Simulation summary

DFT (LDA) run on IrAgNi2Al4 [R-3m] finished: unit cell volume (hexagonal axes) = 307.6 Å³, number of atoms in the cell = 24
DFT-r2SCAN run on 9R-BaGeO3 finished: unit cell volume (hexagonal axes, 45 atoms) = 587.7 Å³
r2SCAN+rVV10 run on LiOH [R3m] finished: unit cell volume (hexagonal axes) = 67.50 Å³, number of formula units Z = 3, volume per atom = 7.500 Å³
HSE12s+SOC run on Hf5Cd4Al [P4/mmm] finished: unit cell volume (Z = 1) = 207.4 Å³, volume per atom = 20.74 Å³
DFT-PBEsol run on MoTlBr6 [Fm-3m] finished: unit cell volume = 1447 Å³, number of formula units Z = 4
MACE-MPA-0 (machine-learned potential) run on Zn4ZrBi2As2 [P4/mmm] finished: unit cell volume (Z = 1) = 211.7 Å³
SG4 run on PdRhRu12 [P2/m] finished: unit cell volume = 188.2 Å³, number of formula units Z = 1, volume per atom = 13.45 Å³
EAM (force field) run on CoNi2Cu [P4mm] finished: unit cell volume = 44.68 Å³, number of formula units Z = 1, volume per atom = 11.17 Å³
DFT-r2SCAN run on LiCuZnAl [F-43m] finished: unit cell volume = 206.9 Å³, number of formula units Z = 4, volume per atom = 12.93 Å³
SevenNet-l3i5 (machine-learned potential) run on SnSrTiZrO6 [F-43m] finished: unit cell volume (40 atoms) = 538.2 Å³
DFT-r2SCAN run on YRh4ZnIn2 [P4/mmm] finished: unit cell volume (Z = 1) = 131.1 Å³
DFT-PBE run on fcc Cu finished: unit cell volume = 48.09 Å³, number of atoms in the cell = 4
DFT-HSE06 run on Pt2PdFe3 [P3m1] finished: unit cell volume = 84.89 Å³, number of formula units Z = 1
WC run on idealized high-cristobalite GaPO4 finished: unit cell volume = 461.9 Å³, number of atoms in the cell = 24
AM05 run on Li7TaO6 [R3] finished: unit cell volume (hexagonal axes, Z = 3) = 390.7 Å³, volume per atom = 9.302 Å³
DFT-PBEsol run on TiRhCu2 [I4/mmm] finished: unit cell volume = 103.1 Å³, number of atoms in the cell = 8, volume per atom = 12.88 Å³
r2SCAN+U run on GdCr3(BO3)4 [R32] finished: unit cell volume (hexagonal axes, 60 atoms) = 586.2 Å³
r2SCAN+SOC run on Sc2Ga3AlN6 [C2/m] finished: unit cell volume = 237.4 Å³, number of atoms in the cell = 24
DFT-r2SCAN run on RbAgHfF6 [P312] finished: unit cell volume = 179.7 Å³, number of atoms in the cell = 9
AM05 run on Pb2Cd2S3Te [R3m] finished: unit cell volume (hexagonal axes) = 763.2 Å³, number of formula units Z = 3
rVV10 run on TeSe2 [C2] finished: unit cell volume = 175.5 Å³, number of formula units Z = 2
DFT-r2SCAN run on Zr2Cr4Ga3C3 [C2/c] finished: unit cell volume (48 atoms) = 608.6 Å³
DFT-PBEsol run on Ba3CaTe2Se2 [Pm] finished: unit cell volume = 286.7 Å³, number of formula units Z = 1, volume per atom = 35.84 Å³
PBEsol+D3 run on CaAl4 [I4/mmm] finished: unit cell volume (10 atoms) = 204.9 Å³